According to r2SCAN, V2Sb (vanadium antimonide) [I4/mmm, No. 139] has an energy of formation of -0.28 eV per atom.
According to HSE06, an Ag interstitial (Ag(i)) in melt-quenched amorphous O71.43Nb28.57 (mean over sites) (remark: this method missed its lab check; a learned potential made the glass; only 1 of 6 sites gave a value) has a vertical level above valence band (charge +3 to +2) of 2.20 eV and a vertical level below conduction band (charge +3 to +2) of 2.03 eV.
At the r²SCAN+rVV10 with HSE06 band edges level, P42/mnm GeO2(100) on R-3 MgPdF6(11-20) shows a valence offset (film less substrate) of 1.42 eV and a conduction offset (film less substrate) of 0.932 eV.
At the r2SCAN level, Y6UO12 (yttrium uranium oxide) [R-3, No. 148] (at 600 K) shows a lattice thermal conductivity within one 100 nm grain (a) of 2.1 W/(m K), a lattice thermal conductivity within one 100 nm grain (b) of 2.1 W/(m K) and a lattice thermal conductivity within one 100 nm grain (c) of 2.4 W/(m K).
According to r2SCAN, intermetallic Mg5AgAu4 [P4/mmm, No. 123] has a shear modulus of 33.5 GPa, a Young's modulus of 89.1 GPa, a Poisson ratio of 0.33, a density of 9.60 g/cm³, a hydrostatic bulk modulus of 87.3 GPa and a universal anisotropy index of 2.4.
At the r2SCAN level, intermetallic Au3Ag4Zn2In3 [P3m1, No. 156] shows a volume of 18.6 Å³ per atom.
According to HSE06, a Sn–Fe defect pair (Sn(Si)–Fe(i)) in diamond cubic Si [Fd-3m, No. 227] (remark: shallow levels aren't counted) has a highest stable charge of 1 e and a lowest stable charge of 0 e.
According to r2SCAN, CdSeO4·H2O [P2_1/c, No. 14] has an electrons per atom (filled shells, O 2p) of 5.0 and a band centre from the valence band top (filled shells, O 2p) of -2.50 eV.
According to PBEsol, a neutral vacancy on the Ti sublattice (v(Ti)) in TiVWSi6 (titanium vanadium tungsten silicide) [P2, No. 3] (36-atom cell, from the pure elements) has a defect formation energy of 3.49 eV.
At the HSEsol level, Fe2BP3O12 [P6_3/m, No. 176] (remark: in its own antiferromagnetic order) shows a net moment of 0.00 μB per atom.
According to HSE06, AgScSnSe3 (silver scandium tin selenide) [Pnma, No. 62] has a calculated least direct gap of 1.63 eV, a calculated band gap with spin-orbit coupling of 1.32 eV and a calculated least direct gap with spin-orbit coupling of 1.62 eV.
According to r²SCAN+rVV10, tetragonal titanium hydride (101) on an orthorhombic Ba2PdF6(111) substrate (remark: this method failed a lab check: work of separation) has a work of separation of 0.87 J/m².
According to PBEsol, intermetallic La2AgCu [Pmn2_1, No. 31] (remark: without LO-TO splitting) has a top optical phonon of 142 cm⁻¹.
At the r2SCAN level, the (110) surface of CuZn2AlSe4 [I-42m] shows a surface energy of 0.47 J/m².
According to r²SCAN+DMFT at 600 K with a fixed double counting, FeCoNi2B2 (iron cobalt nickel boride) [Fmm2, No. 42] (double counting: fixed, bands: r2scan, kelvin: 600) has a magnetic ions' share of the states at the poorer edge of the gap by DMFT, taken as 0 if there is no gap or a wide band sets it of 0.00 %.
At the r²SCAN+rVV10 level, trigonal tantalum hemicarbide (01-11) on a monoclinic niobium diantimonide (20-1) substrate shows a work of separation of 2.45 J/m², a shortest distance across of 2.57 Å and a contact potential of -0.28 eV.